Simulation summary

hexagonal HfNi₂Sb (P6₃/mmc, #194) was studied in a learned potential, quasi-harmonic to first order, on a structure that the potential relaxed and DFT didn't, where its α_c (300 K, MLIP) equals 14.3 ×10⁻⁶ K⁻¹.